Simulation summary

Formula; Space group; Method; Result
RuNiF₆; R3̄; r2SCAN+U; "electrons per atom (filled shells, Ni 3d) 8.1; band centre from the valence band top (filled shells, Ni 3d) -3.50 eV; electrons per atom (filled shells, Ru 4d) 5.6; band centre from the valence band top (filled shells, Ru 4d) -3.97 eV; electrons per atom (filled shells, F 2p) 5.6; band centre from the valence band top (filled shells, F 2p) -5.01 eV"
HgCs₂Te₂; I4/mmm; hybrid DFT (HSE06); calculated band gap 2.4 eV
NaCa2YCl8; P2/m; r2SCAN+rVV10; "mean Bader charge (Na) 0.89 e; mean Bader charge (Ca) 1.61 e; mean Bader charge (Y) 2.20 e; mean Bader charge (Cl) -0.79 e"
CaH₆S₄O₁₆; P1̄; r2SCAN+rVV10 shifted to the HSE06 gap; "refractive index at long wavelengths 1.53; electronic permittivity 2.34; refractive index at 589 nm 1.54; birefringence at long wavelengths 0.062; birefringence at 589 nm 0.064; Abbe number 87"
AlGa₄AuSb₆; P3m1; PET-OMAD-S (machine-learned potential); lowest optical phonon at the zone centre (negative if imaginary) 17.38 cm⁻¹
rhombohedral RbLaO₂(0001)/tetragonal CuGaS₂(101) stack; -; r2SCAN+rVV10; "work of separation 0.210 J/m²; shortest distance across 3.23 Å; interface dipole -2.38 eV"
Pt₆Y₂Ge; C2/m; DFT (r2SCAN); "plasma frequency 3.63 eV; rms Fermi velocity 5.09 ×10⁵ m/s; resistivity times mean free path 20.1 ×10⁻¹⁶ Ω m²; lowest plasma frequency 3.32 eV; highest plasma frequency 3.98 eV; resistivity times mean free path along best axis 16.5 ×10⁻¹⁶ Ω m²"
Li3CmI6; C2; r2SCAN+rVV10; "net moment 7 μB per formula unit; magnetisation 0.24 T"